Simulation summary

[GFN1-xTB (tight binding)] Ru8Si (ruthenium silicide) (space group C2/m): unit cell volume (18 atoms) = 256.4 Å³
[r2SCAN+D3(BJ)] Be2Br3I (space group Cm): unit cell volume = 347.6 Å³, number of atoms in the cell = 12
[DFT-PBEsol] LaBiGa2S6 (lanthanum bismuth gallium sulfide) (space group P4/mmm): conventional cell volume (10 atoms) = 206.0 Å³, volume per atom = 20.60 Å³
[PBEsol+D3] silver thiogallate (space group R3m): conventional cell volume (hexagonal axes, Z = 3) = 219.1 Å³, volume per atom = 18.26 Å³